Calculated properties

[r²SCAN] ScTiFeCo (F4̄3m) (remark: metallic, and in good metals electrons carry most of the heat): B/G = 1.70, speed of longitudinal sound waves = 6.01 km s⁻¹, transverse sound velocity = 3.45 km s⁻¹, Debye-averaged speed of sound = 3.84 km s⁻¹, θ_Debye = 473 K, glass limit of κ_lat = 1.2 W m-1 K-1
[r²SCAN] TaRh₂ (Cmcm), -3.6% biaxial strain in the (010) plane: lowest Γ-point phonon frequency excluding acoustic modes (imaginary reported as negative) = 91.61 cm-1
[r²SCAN] Fr₂HgF₄ (I4/mmm): E above hull = 0.0 meV atom⁻¹, theoretical density = 7.37 g cm⁻³, formation energy per atom including spin-orbit coupling = -2.358 eV atom⁻¹
[r2SCAN + spin-orbit coupling] ZrSiS (P4/nmm) (remark: The undoped crystal's own electrons and holes change the coefficient by 10 μV/K or more up to 10²⁰ per cm³ at 300 K, up to 10²¹ at 600 K and up to 10²¹ at 900 K, and the second set's often at heavier doping and lower temperature too. Those values hang on the overlap, and on giving electrons and holes the same relaxation time. r2SCAN can close a real gap): intrinsic Seebeck coefficient along the a axis at 600 K = 18 uV/K, intrinsic Seebeck coefficient along the a axis at 900 K = 24 uV/K, Seebeck coefficient Sc of the undoped material at 900 K = -43 uV/K
[r²SCAN] Ga6InP6Sb (R3m): formation energy from the elements = -0.4 eV atom⁻¹
[r²SCAN] FeRh₄Ga₅ (P4/mmm): EFG Vzz (Fe) = -2.09 ×10²¹ V/m², quadrupole asymmetry parameter for iron = 0.94
[r²SCAN] Mg2RuH4 (Cmcm): optical dielectric constant = 6.00, ε0 − ε∞ = 6.98, index of refraction = 2.45, birefringence magnitude = 0.384, sub-gap reflectivity R = 0.176, electronic part of the polarisability (αel) = 10.4 Å³ per formula unit
[r2SCAN + spin-orbit coupling] LaCo₂Ni (R3m): m_orb(Ni) for M ∥ c = 0.039 μ_B, orbital magnetic moment of nickel with spins along the a axis = 0.041 μ_B
[r2SCAN+rVV10] Fm-3m Co2FeAl(100) on Pnnm OsP2(101): minimum interfacial distance = 2.13 Å, interface dipole potential step ΔV = -0.57 eV
[HSE06 + spin-orbit coupling] LiRh₂Si₂ (P4/mbm), free carriers (electrons): Seebeck coefficient α for a doping density of 1e+18/cm³ at room temperature = 1 uV/K, Seebeck coefficient α for a doping density of 1e+19/cm³ at room temperature = 1 uV/K, Seebeck coefficient α for a doping density of 1e+20/cm³ at room temperature = 1 uV/K, Seebeck coefficient α for a doping density of 1e+21/cm³ at room temperature = 0 uV/K
[MACE-MPA-0+D3(BJ) (machine-learned potential)] Ga4AlAs2Sb3 (Cm): elastic-constant Debye temperature TD = 257.6 K
[r2SCANh] In₅AlAs₂Sb₄ (P3m1): computed bandgap = 0.3 eV